Computed values

[r²SCAN+rVV10 with HSE06 band edges] ThK2SeS2 (space group C2/m), nitrogen-on-selenium substitution (NSe), in the growth that favours it most (remark: further charges may be stable): formation energy with Fermi level at valence band top (charge +2) = 0.72 eV, formation energy with Fermi level at valence band top (charge +1) = 1.18 eV, formation energy with Fermi level at valence band top (charge -1) = 3.46 eV
[r²SCAN+rVV10 with HSE06 band edges] ordered Ga0.875Al0.125Sb (space group F-43m), silicon-on-gallium substitution (SiGa), site 4a at 0 0 0, in the growth that favours it most: formation energy with Fermi level at valence band top (charge +1) = 0.34 eV, formation energy with Fermi level at valence band top (charge 0) = 1.26 eV, formation energy with Fermi level at valence band top (charge -1) = 2.64 eV
[r²SCAN with HSE06 band edges] Y4Si2O7S3 (space group I41/amd), vacant yttrium site (VY), site 16h at 0 0.01 0.34, in the growth that favours it most (remark: further charges may be stable): formation energy with Fermi level at valence band top (charge +1) = 2.09 eV, formation energy with Fermi level at valence band top (charge -1) = 3.80 eV, formation energy with Fermi level at valence band top (charge -2) = 4.29 eV, formation energy with Fermi level at valence band top (charge -3) = 5.43 eV
[r²SCAN+rVV10 with HSE06 band edges] TiGeTe6 (space group C2/m), vacant titanium site (VTi), in the growth that favours it most (remark: further charges may be stable): formation energy with Fermi level at valence band top (charge -2) = 1.67 eV, formation energy with Fermi level at valence band top (charge -4) = 2.73 eV
[r²SCAN with HSE06 band edges] Ca5Si2N6 (space group C2/m), silicon interstitial (Si_i), in the growth that favours it most: formation energy with Fermi level at valence band top (charge +4) = -2.85 eV, formation energy with Fermi level at valence band top (charge +1) = 2.62 eV, formation energy with Fermi level at valence band top (charge 0) = 4.67 eV, formation energy with Fermi level at valence band top (charge -1) = 7.01 eV, formation energy with Fermi level at valence band top (charge -2) = 10.05 eV
[r²SCAN with HSE06 band edges] sodium lutetium sulfide (space group R-3m), zirconium-on-lutetium substitution (ZrLu), in the growth that favours it most (remark: further charges may be stable): formation energy with Fermi level at valence band top (charge +1) = -2.08 eV, formation energy with Fermi level at valence band top (charge -1) = 3.48 eV, formation energy with Fermi level at valence band top (charge -2) = 7.04 eV
[r²SCAN+rVV10 with HSE06 band edges] 2H-tungsten diselenide, iron-on-tungsten substitution (FeW), in the growth that favours it most: formation energy with Fermi level at valence band top (charge +2) = 1.75 eV, formation energy with Fermi level at valence band top (charge +1) = 1.52 eV, formation energy with Fermi level at valence band top (charge 0) = 1.84 eV, formation energy with Fermi level at valence band top (charge -1) = 2.65 eV, formation energy with Fermi level at valence band top (charge -2) = 3.84 eV, formation energy with Fermi level at valence band top (charge -3) = 5.34 eV
[r²SCAN with HSE06 band edges] tetragonal lanthanum oxyfluoride (space group P4/nmm), oxygen interstitial (O_i), in the growth that favours it most (remark: further charges may be stable): formation energy with Fermi level at valence band top (charge +2) = 0.20 eV, formation energy with Fermi level at valence band top (charge +1) = 1.19 eV, formation energy with Fermi level at valence band top (charge 0) = 2.14 eV
[r²SCAN+rVV10 with HSE06 band edges] ordered W0.5Mo0.5S2 (space group P-6m2), niobium-on-tungsten substitution (NbW), in the growth that favours it most: formation energy with Fermi level at valence band top (charge 0) = 0.35 eV, formation energy with Fermi level at valence band top (charge -1) = 0.44 eV
[r²SCAN with HSE06 band edges] rhombohedral LaGaO3 (space group R-3c), Ga on La's site, in the growth that favours it most: formation energy with Fermi level at valence band top (charge 0) = 2.61 eV, formation energy with Fermi level at valence band top (charge -1) = 6.22 eV, formation energy with Fermi level at valence band top (charge -2) = 9.32 eV
[r²SCAN with HSE06 band edges] PrInO3 (space group Pnma), Zr on Pr's site, in the growth that favours it most: formation energy with Fermi level at valence band top (charge +1) = -1.48 eV, formation energy with Fermi level at valence band top (charge 0) = 2.71 eV, formation energy with Fermi level at valence band top (charge -1) = 7.06 eV
[r²SCAN+rVV10 with HSE06 band edges] Mg2BaSb2 (space group P-3m1), lanthanum-on-barium substitution (LaBa), in the growth that favours it most: formation energy with Fermi level at valence band top (charge +1) = -1.02 eV, formation energy with Fermi level at valence band top (charge 0) = 0.32 eV
[r²SCAN with HSE06 band edges] magnesium pyrosulfate (space group P-1), nitrogen-on-oxygen substitution (NO), site 2i at 0.22 0.52 0.86, in the growth that favours it most: formation energy with Fermi level at valence band top (charge 0) = 3.04 eV, formation energy with Fermi level at valence band top (charge -1) = 6.03 eV
[r²SCAN with HSE06 band edges] ScSe2 (space group C2/m), Se vacancy, site 4i at 0.46 0 0.79, in the growth that favours it most: formation energy with Fermi level at valence band top (charge 0) = 0.66 eV
[r²SCAN with HSE06 band edges] calcium scandate (space group Cmcm), oxygen interstitial (O_i), in the growth that favours it most: formation energy with Fermi level at valence band top (charge +2) = 1.88 eV, formation energy with Fermi level at valence band top (charge +1) = 1.90 eV, formation energy with Fermi level at valence band top (charge 0) = 2.62 eV, formation energy with Fermi level at valence band top (charge -1) = 6.17 eV, formation energy with Fermi level at valence band top (charge -2) = 8.43 eV
[r²SCAN+rVV10 with HSE06 band edges] ordered InAs0.5P0.5 (space group P-4m2), carbon-on-arsenic substitution (CAs), in the growth that favours it most: formation energy with Fermi level at valence band top (charge 0) = 2.94 eV, formation energy with Fermi level at valence band top (charge -1) = 2.96 eV
[r²SCAN with HSE06 band edges] NaBS2O8 (space group P2/c), calcium-on-sodium substitution (CaNa), in the growth that favours it most: formation energy with Fermi level at valence band top (charge +1) = -2.43 eV, formation energy with Fermi level at valence band top (charge 0) = 3.31 eV, formation energy with Fermi level at valence band top (charge -1) = 7.24 eV
[r²SCAN with HSE06 band edges] ordered Ba0.25Sr0.75O (space group Cmmm), nitrogen-on-oxygen substitution (NO), site 4i at 0 0.26 0, in the growth that favours it most: formation energy with Fermi level at valence band top (charge 0) = 1.16 eV, formation energy with Fermi level at valence band top (charge -1) = 3.53 eV
[r²SCAN+rVV10 with HSE06 band edges] high-temperature germanium(IV) sulfide, gallium-on-germanium substitution (GaGe), site 4e at 0.17 0.69 0.78, in the growth that favours it most: formation energy with Fermi level at valence band top (charge +1) = 1.08 eV, formation energy with Fermi level at valence band top (charge 0) = 1.11 eV, formation energy with Fermi level at valence band top (charge -1) = 2.13 eV
[r²SCAN with HSE06 band edges] barium indium tantalate (space group Fm-3m), vacant tantalum site (VTa), in the growth that favours it most: formation energy with Fermi level at valence band top (charge +2) = 3.56 eV, formation energy with Fermi level at valence band top (charge 0) = 6.57 eV, formation energy with Fermi level at valence band top (charge -1) = 8.28 eV, formation energy with Fermi level at valence band top (charge -2) = 10.55 eV
[r²SCAN with HSE06 band edges] ordered Mg0.75Zn0.25O (space group Cm), lithium-on-magnesium substitution (LiMg), site 2a at 0.25 0 0.92, in the growth that favours it most (remark: further charges may be stable): formation energy with Fermi level at valence band top (charge 0) = 1.28 eV, formation energy with Fermi level at valence band top (charge -1) = 2.80 eV
[r²SCAN with HSE06 band edges] ilmenite-type VCuO3 (space group R-3), copper interstitial (Cu_i), in the growth that favours it most: formation energy with Fermi level at valence band top (charge +1) = 1.38 eV, formation energy with Fermi level at valence band top (charge 0) = 2.43 eV
[r²SCAN with HSE06 band edges] Li2Mg2P3O9N (space group P213), interstitial H, in the growth that favours it most: formation energy with Fermi level at valence band top (charge +1) = -2.04 eV, formation energy with Fermi level at valence band top (charge -1) = 6.42 eV
[r²SCAN with HSE06 band edges] ordered ZnSe0.5S0.5 (space group R3m), manganese-on-zinc substitution (MnZn), site 3a at 0 0 0, in the growth that favours it most: formation energy with Fermi level at valence band top (charge -1) = 3.70 eV